{"formula": "AgMg2GaTe4 (silver magnesium gallium telluride)", "sg": "I-42m", "case": "neutral Ag-site vacancy (V_Ag), Ag-rich", "xc": "r²SCAN", "formation energy E_f [eV]": 1.12}
{"formula": "Pd3Pb2Te2 (palladium lead telluride)", "sg": "Pmmn", "case": "neutral B interstitial (B_i), 28-atom cell, from the pure elements", "xc": "r²SCAN", "formation energy E_f [eV]": 1.82}
{"formula": "MgRh2PtB", "sg": "P4/mmm", "case": "neutral Rh vacancy, 30-atom cell, from the pure elements", "xc": "optB88-vdW", "remark": "doubtful: it includes the strain energy of another functional's geometry", "formation energy E_f [eV]": 0.49}
{"formula": "Al7As5Sb2", "sg": "R3m", "case": "neutral As-site vacancy (V_As) (site 3 of 5), 42-atom cell, from the pure elements", "xc": "r²SCAN", "formation energy E_f [eV]": 4.63}